Simulation summary

| compound | symmetry | system | theory | remark | formation energy per atom [eV per atom] | observed |
|---|---|---|---|---|---|---|
| hexagonal MnCoGe | P-62m | - | r2SCAN | - | -0.16 | - |
| kalsilite (KAlSiO4) | P63 | - | r2SCAN | - | -3.02 | formation enthalpy -2114.5 kJ/mol (kalsilite, 298 K) |
| monoclinic Pd6P | P21/c | - | r2SCAN | - | -0.33 | - |
| cubic Li3Ag2Ge3 | Pn-3m | - | r2SCAN | - | -0.12 | - |
| YNi4Pt | F-43m | - | r2SCAN | - | -0.37 | - |
| orthorhombic dicobalt silicide | - | - | r2SCAN | - | -0.31 | formation enthalpy -115.9 kJ/mol (298 K) |
| rhombohedral Sn3(PO4)F3 | R3 | - | r2SCAN | - | -2.17 | - |
| Si2Sn | P4/nmm | - | LDA | - | 0.26 | - |
| Eu2O2(SO4) | C2/c | - | optB88-vdW | - | -2.56 | - |
| trigonal GaGe2SbSe5 | P3m1 | - | SevenNet-l3i5 (machine-learned potential) | doubtful: it includes the strain energy of another functional's geometry | -0.26 | - |
| perovskite potassium zinc trifluoride | - | - | r2SCAN | - | -2.83 | - |
| Bi3W2SbO12 | P1 | - | r2SCAN+U | - | -1.83 | - |
| orthorhombic Ni2RhSe4 | Imma | - | r2SCAN | - | -0.43 | - |
| HfMoGe4 | C2/m | - | PET-OMat-S (machine-learned potential) | - | -0.22 | - |
| Sr3Ga3TaSi2O14 | P321 | - | HSEsol | - | -2.86 | - |
| La2Pt4BiSb3 | P-4m2 | - | r2SCAN | - | -0.91 | - |
| monoclinic MgCdScN | P2/m | periodic 1/1 multilayer | PET-MAD-S 1.6 (machine-learned potential) | - | -0.08 | - |
| tetragonal Tl2NiCrF6 | I4/mmm | - | r2SCAN+U | - | -2.29 | - |
| monoclinic Sc6AsS5 | C2/m | - | r2SCAN | - | -2.03 | - |
| matlockite-type bismuth(III) oxyiodide | - | - | r2SCAN | - | -1.05 | - |
| LaMgNi4 | F-43m | - | r2SCAN | - | -0.24 | - |
| phe-beryllium phosphorus nitride | - | - | r2SCAN+rVV10 | - | -0.91 | - |
| orthorhombic LiInSSe | I212121 | - | optB88-vdW | - | -1.01 | - |
| cubic Rh2AgSn | Fm-3m | - | r2SCAN | - | -0.25 | - |